Computed values

| crystal | symmetry | case | theory | remark | result | observed |
|---|---|---|---|---|---|---|
| TiTaV4 | F-43m | - | DFT (r2SCAN) | - | ⟨q_Bader⟩(Ti) 1.21 e; ⟨q_Bader⟩(Ta) -0.15 e; ⟨q_Bader⟩(V) -0.27 e | - |
| CaZn₂TcN₄ | Pmn2₁ | - | hybrid DFT (HSE06) | - | theoretical direct band gap 1.51 eV | - |
| Au5InSi | P4/mmm | - | DFT (r2SCAN) | - | indium electric field gradient (V_zz) -3.40 ×10²¹ V/m²; indium electric field gradient (EFG) asymmetry parameter 0.00; magnitude of the In quadrupole coupling constant 63.5 MHz; highest In NQR frequency 10.6 MHz; silicon electric field gradient (V_zz) 2.38 ×10²¹ V/m²; silicon electric field gradient (EFG) asymmetry parameter 0.00 | - |
| CrGeS3 | P21/m | at 300 K | r²SCAN+rVV10 | - | median velocity of phonons carrying heat along the worst-conducting direction 1.7 km s⁻¹; median relaxation time τ of the heat carriers in the most thermally resistive direction 51 ps | - |
| K₂SnHBr₅ | Cmc2₁ | - | r²SCAN+rVV10 | - | E_above_hull 59 meV/atom; cohesion energy 2.88 eV per atom; ρ_calc 3.68 g/cm^3; formation energy with SOC -1.201 eV per atom | - |
| Pd₁₅AgBi₄ | P4/mmm | - | DFT (r2SCAN) | - | number of electrons in occupied 6p states per Bi atom 2.9; normalized first moment of the occupied Bi 6p projected density of states about E_F -4.70 eV | - |
| Mn3Al4 | C2/m | - | DFT (r2SCAN) | - | average Bader volume of Mn 15.9 Å3; average Bader volume of Al 13.3 Å3 | - |
| Cu5Au7Sn | Imm2 | - | DFT (r2SCAN) | - | worst-axis ρ_0λ 18.3 ×10⁻¹⁶ Ω m² | - |
| ordered Al₀.₂Sc₀.₆Ga₀.₂N | R3m | - | DFT (r2SCAN) | - | lowest q = 0 optical phonon frequency ν_opt (minus sign if imaginary) 102.4 cm^-1; κ_L perpendicular to c at 300 K 7.857 W/m·K | - |
| MgIr7 | Fm-3m | - | DFT (r2SCAN) | - | shortest Ir–Ir bond length 2.72 Å; nearest-neighbour bond length d(Mg–Ir) 2.72 Å | - |
| Sc₃O | R3̄c | - | MACE-MPA-0 (machine-learned potential) | - | VRH shear modulus G 51.17 GPa; Young's modulus (Voigt–Reuss–Hill average) 129.2 GPa; elastic stiffness constant C11 159.1 GPa; elastic stiffness constant C12 63.44 GPa; elastic stiffness constant C13 51.17 GPa; elastic stiffness constant C33 168.2 GPa | - |
| sillenite-type Bi₁₂GeO₂₀ | - | chlorine at the oxygen position, site 8c at 0.3 0.3 0.3, in the growth that favours it most | r²SCAN with HSE06 band edges | further charges may be stable | defect formation energy at mid-gap 0.98 eV | - |
| phosphorene monolayer supported on Cu(111) | - | - | r²SCAN+rVV10 | - | unrelaxed work of adhesion 1.458 J m⁻²; vertical distance between the monolayer and the surface 2.169 Å; work function Φ of the contact 4.952 eV; VL shift on addition of the two-dimensional layer -0.317 eV | - |
| Ga2GeV12S24 | Imm2 | - | DFT (r2SCAN) | - | gallium electric field gradient (V_zz) -1.02 ×10²¹ V/m²; gallium electric field gradient (EFG) asymmetry parameter 0.58; magnitude of the Ga quadrupole coupling constant 4.21 MHz; highest Ga NQR frequency 2.22 MHz; germanium electric field gradient (V_zz) 1.33 ×10²¹ V/m²; germanium electric field gradient (EFG) asymmetry parameter 0.13 | - |
| La₆AuGa | C2/m | indium at the gallium position, 1 in 4 | DFT (PBEsol) | - | density of states within about 0.4 eV of the Fermi energy 1.220 states/eV per atom | - |
| Ti2N2S | P-3m1 | - | DFT (r2SCAN) | - | elastic stiffness constant C33 298.6 GPa; elastic stiffness constant C44 105.3 GPa; Poisson's ratio from the Hill-averaged bulk and shear moduli 0.293; polycrystalline longitudinal sound velocity 8.332 km s⁻¹; polycrystalline shear wave velocity 4.505 km s⁻¹; Debye temperature Θ_D from the average sound velocity 651.9 K | - |
| Cu₃MnSe₄ | I4̄2m | - | DFT (r2SCAN) | - | average Bader volume of Cu 14.4 Å3; average Bader volume of Mn 13.8 Å3; average Bader volume of Se 27.8 Å3 | - |
| PtAg₅Au₄ | P4/mmm | - | DFT (r2SCAN) | - | number of electrons in occupied 5d states per Pt atom 9.2; normalized first moment of the occupied Pt 5d projected density of states about E_F -2.36 eV; number of electrons in occupied 4d states per Ag atom 9.9; normalized first moment of the occupied Ag 4d projected density of states about E_F -4.57 eV; number of electrons in occupied 5d states per Au atom 9.8; normalized first moment of the occupied Au 5d projected density of states about E_F -4.35 eV | - |
| Cu3SeS2 | Cmcm | - | DFT (r2SCAN) | - | R(450 nm) 29 %; R(550 nm) 22 %; R(633 nm) 16 %; R(650 nm) 15 % | - |
| CrMoAs₄ | P3̄m1 | 2 + 2 superlattice | DFT (r2SCAN) | - | R(589 nm) 46.95 %; refractive index n (λ = 589 nm) 4.420; extinction coefficient at 589 nm 1.988; refractive index n (λ = 193 nm) 1.351; extinction coefficient at 193 nm 2.463 | - |
| YInAl2O6 | Cm | - | r²SCAN+D3(BJ) | doubtful: it includes the strain energy of another functional's geometry | heat of formation -2.95 eV per atom | - |
| Y₅SiSe₅ | C2/m | - | r²SCAN+rVV10 | - | R(450 nm) 24 %; R(550 nm) 22 %; R(633 nm) 28 %; R(650 nm) 28 % | - |
| TiAl₈ | I4/mmm | - | hybrid DFT (HSE06) | - | volume 16.2 Å³/atom | - |
| RbNaTiBr6 | P312 | - | r²SCAN+rVV10 | - | average Bader volume of Rb 29.3 Å3; average Bader volume of Na 9.4 Å3; average Bader volume of Ti 9.2 Å3; average Bader volume of Br 41.3 Å3 | - |
| pyrite-type SiN₂ | - | hole carriers | HSE06 + spin-orbit coupling | - | 300 K Seebeck coefficient when doped to 1e+18 carriers per cubic centimeter 657 μV/K; 300 K Seebeck coefficient when doped to 1e+19 carriers per cubic centimeter 459 μV/K; 300 K Seebeck coefficient when doped to 1e+20 carriers per cubic centimeter 263 μV/K; 300 K Seebeck coefficient when doped to 1e+21 carriers per cubic centimeter 88 μV/K | - |
| LiAsF₆·3H₂O | P6₃mc | - | r²SCAN+rVV10 | - | average on-site force constant of Li 65 N/m; average on-site force constant of H 296 N/m; average on-site force constant of As 839 N/m; average on-site force constant of O 615 N/m; average on-site force constant of F 187 N/m | - |
| YCoSb2 | P4/nmm | (101) surface, 7.8 Å film | HSEsol | - | magnetic moment 0.42 μB per atom | - |
| V₁₅Au | Pmmm | - | DFT (r2SCAN) | - | net spin moment μ_S from a spin-orbit calculation 0.13 μB per formula unit | - |
| MnFe₆Co | Pmm2 | - | DFT (PBEsol) | - | density of states within about 0.2 eV of the Fermi energy 0.958 states/eV per atom; near-E_F spin polarization 39.57 %; largest atomic spin magnetic moment 2.413 μB | - |
| BaLu₂O₄ | Fd3̄m | - | DFT (r2SCAN) | - | average energy of the polar longitudinal-optic modes 61 meV | - |
| SrNpF₆ | Fm3̄m | - | r²SCAN+U | - | E_above_hull 93 meV/atom; ρ_calc 3.77 g/cm^3 | - |
| NaB₁₅ | I2₁2₁2₁ | - | DFT (r2SCAN) | - | modulus of rigidity 201 GPa; elastic modulus 452 GPa; Poisson's ratio σ 0.13; ρ_calc 2.53 g/cm^3; bulk modulus −V(∂P/∂V) 201 GPa; universal anisotropy factor A_U 0.16 | NaB15 (Imma): density = 2.44 g/cm³ (single crystal, directly measured density) |